[r2SCAN, at 300 K with vibrations] tetragonal IrEuGe3 (I4mm): volume of the unit cell = 199.1 Å³, number of atoms in the cell = 10
[r2SCAN+rVV10] orthorhombic AlMnB (Cmmm): volume of the unit cell (Z = 4) = 129.9 Å³
[PBE+U] MgCuCrO4 (Pnma): cell volume V = 309.7 Å³, number of atoms in the cell = 28
[r2SCAN+rVV10] orthorhombic Pb4TeSe3 (Cmmm): cell volume V = 483.7 Å³, number of formula units Z = 2
[PET-MAD-S 1.6 (machine-learned potential)] orthorhombic SnBaS3 (Pnma): volume of the conventional unit cell (20 atoms) = 498.3 Å³
[HSE] monoclinic GaK6BAs4 (C2): cell volume V (24 atoms) = 840.4 Å³, volume per atom = 35.02 Å³
[PBE+U] hexagonal Mn3CrO8 (P63mc): conventional cell volume (Z = 2) = 256.6 Å³
[r2SCAN+rVV10] Sc2Co (I4/mcm): cell volume V = 222.4 Å³, number of formula units Z = 4